Simulation summary

At the DFT (r2SCAN) level, the (Ag_Al + Al_Ag) defect complex in ordered AgAlSe0.5S1.5 (space group C2, no. 5) (charge: 0) shows an energy required to interchange two atoms on nearby lattice sites of 1.91 eV.

According to DFT (r2SCAN), the (Gd_Nb + Nb_Gd) defect complex in weberite-type Gd3NbO7 (space group C222_1, no. 20) (charge: 0) has an energy required to interchange two atoms on nearby lattice sites of 1.50 eV.

At the DFT (r2SCAN) level, the (Mn_Ti + Ti_Mn) defect complex in Ti4Mn2N (space group Fd-3m, no. 227) (charge: 0) shows an energy required to interchange two atoms on nearby lattice sites of 0.77 eV.

According to DFT (r2SCAN), the (Ga_Mo + Mo_Ga) defect complex in Mo2GaC MAX phase (space group P6_3/mmc, no. 194) (charge: 0) (remark: ends as another defect, in which an exchanged atom lies far from the site that it was given) has an energy required to interchange two atoms on nearby lattice sites of 2.83 eV.

At the DFT (r2SCAN) level, Ru and Tb on each other's sites in Tb5Ru19P12 (space group P-62m) (charge: 0) shows an energy required to interchange two atoms on nearby lattice sites of 3.13 eV.

According to DFT (r2SCAN), the (Sc_Sn + Sn_Sc) defect complex in Sc2SnO2 (space group I4/mmm, no. 139) (charge: 0) has an energy required to interchange two atoms on nearby lattice sites of 5.82 eV.

According to DFT (r2SCAN), the (Al_Sc + Sc_Al) defect complex in ordered Sc0.125Al0.875N (space group Cm, no. 8) (charge: 0) has an energy required to interchange two atoms on nearby lattice sites of -0.65 eV.